Computed values

Pd2In3 (P-3m1); r²SCAN; pressure coefficient dω/dp of the highest optical phonon: 3.8 cm-1/GPa; mode gamma of the highest-energy phonon: 2.23; min. Grüneisen γ (modes ≥ 50 cm-1): 1.6; bulk modulus: 106 GPa
MoMnC (P2/m); r²SCAN; formation enthalpy: -0.10 eV atom⁻¹
Ta₃YSe₆ (P6₃22, No. 182); r²SCAN; formation enthalpy: -1.23 eV atom⁻¹
CuSrF₆ (R3̄m, No. 166); r²SCAN; mass density: 4.49 g/cm3
CdHgRb₂F₆ (Fm3̄m, No. 225); r²SCAN; E_hull: 7 meV atom⁻¹; energy of cohesion: 3.27 eV atom⁻¹; mass density: 5.53 g/cm3; formation enthalpy with spin-orbit coupling: -2.429 eV atom⁻¹
Ag2ZrF6 (P21/c); r²SCAN with spin–orbit coupling; hole-band spin splitting: 0.00 meV; linear spin-splitting coefficient for holes: 0.00 eV Å; CB spin splitting: 0.00 meV; spin-splitting coefficient αCB: 0.00 eV Å
2H-barium nickel trioxide; r²SCAN+U; formation enthalpy: -1.88 eV atom⁻¹
Ba2IrZn (Amm2); r²SCAN; 5p-projected electron count per Ba site in the occupied bands: 6.0; mean energy of the filled barium 5p states measured from the Fermi level: -14.09 eV; 5d-projected electron count per Ir site in the occupied bands: 8.8; mean energy of the filled iridium 5d states measured from the Fermi level: -1.84 eV; 3d-projected electron count per Zn site in the occupied bands: 10; mean energy of the filled zinc 3d states measured from the Fermi level: -7.34 eV
SnCu₂I₄ (C2/m, No. 12); r²SCAN+rVV10; mean Bader charge on copper atoms: 0.35 e; mean Bader charge on tin atoms: 0.95 e; mean Bader charge on iodine atoms: -0.41 e
LiYW2O8 (P2/c); r²SCAN; rms displacement of Li along the a axis at 298 K: 0.120 angstrom; √⟨u_b²⟩ of Li at 298 K: 0.189 angstrom; rms displacement of Li along c at 298 K: 0.128 angstrom; rms displacement of Y along the a axis at 298 K: 0.108 angstrom; √⟨u_b²⟩ of Y at 298 K: 0.099 angstrom; rms displacement of Y along c at 298 K: 0.088 angstrom
Si2N2O (Cmc21), Cl migration by the interstitial mechanism, orthorhombic, charge -1; HSE; Em along [0 0 1]: 0.58 eV
tavorite-type iron(III) hydroxide sulfate (C2/c, No. 15); r²SCAN+U shifted to the HSE06 gap; static refractive index n(0): 1.80; high-frequency relative permittivity: 3.25; index of refraction n for 589 nm light: 1.86; birefringence in the long-wavelength limit: 0.066; Δn at 589 nm: 0.080; V-number: 19 [expt.: Fe(SO4)(OH) (phase not stated): refractive index = 1.918 (at 589 nm, greatest principal value)]
WTa₅ (P4/mmm, No. 123), (110) surface plane, 9.2 Å slab; GGA-PBEsol; vacuum work function: 4.83 eV
Cu₂SiTe₂Se (Cmc2₁, No. 36); r²SCAN; average self-force constant of Cu: 67 N/m; average self-force constant of Si: 167 N/m; average self-force constant of Te: 139 N/m; average self-force constant of Se: 120 N/m
C₄H₅LiO₂ (C2/c, No. 15); r²SCAN+rVV10 (remark: without LO-TO splitting); highest optical phonon frequency at Γ: 3158 cm⁻¹
glassy Al₀.₆₂Si₀.₃₈O₁.₆₉; r²SCAN (remark: a learned potential made the glass); zero-frequency dielectric constant: 6.453
Co₄MgGe₆ (I4̄2m, No. 121); r²SCAN; formation enthalpy: -0.12 eV atom⁻¹
Pt₆La₂SiB (I4mm, No. 107); r²SCAN; lanthanum electric field gradient (Vzz): 1.71 ×10²¹ V/m²; La quadrupolar coupling constant CQ (absolute value): 8.54 MHz; silicon electric field gradient (Vzz): -1.06 ×10²¹ V/m²; electric field gradient asymmetry η at the silicon nucleus: 0.00
ThCr2Si2-type Co₂LaP₂ (I4/mmm, No. 139), under 6 GPa; GGA-PBEsol; lowest optical-branch frequency at the BZ center (negative for an imaginary mode): 137.0 cm⁻¹
Al₃FeHf₃Ge₂ (P6̄2m, No. 189); r²SCAN; mean Bader charge on hafnium atoms: 1.38 e; mean Bader charge on iron atoms: -3.60 e; mean Bader charge on aluminum atoms: 1.40 e; mean Bader charge on germanium atoms: -2.37 e
FeOCl-type titanium nitride iodide, n-type conduction; HSE06 with spin–orbit coupling; thermopower S with 1e+18 carriers/cm³ at 300 K: -453 μV K⁻¹; thermopower S with 1e+19 carriers/cm³ at 300 K: -256 μV K⁻¹; thermopower S with 1e+20 carriers/cm³ at 300 K: -73 μV K⁻¹
AlCsP₂Se₆S (C2, No. 5); r²SCAN+rVV10; CB effective mass me* at 16° from the a* direction: 0.33 m_e; me*[010]: 1.1 m_e; effective mass of electrons at an angle of 16° to the crystallographic c axis: 3.2 m_e
Fm-3m Ir2P(100) on I4mm BaSrTi2O6(110) [perovskite (100)]; r²SCAN+rVV10 with HSE06 band edges (remark: this method failed a lab check: a barrier's change between two metals on one substrate); n-type Schottky barrier: 0.95 eV; p-type Schottky barrier: 2.35 eV
Fe₆MgP₄ (P6̄m2, No. 187); r²SCAN; DOS at the Fermi level: 0.44 per eV per atom